Computed values

With PBEsol, we obtain for hexagonal rhenium diboride (space group P6_3/mmc) (+1% uniaxial strain along [0001]) a ρλ figure of merit for c-axis transport of 6.141 10⁻¹⁶ Ω m², a strain energy of 2.846 meV/atom and a longitudinal stress in uniaxial tension (+) or compression (−) of 10.03 GPa.
With PBEsol, we obtain for boron nitride (space group F-43m) (-1% biaxial strain in the (111) plane) a calculated E_gap of 4.3 eV. Experimentally, unstrained BN (cubic, F-43m) has a band gap of 6.0 eV (uncertainty 0.5 eV, X-ray emission spectra).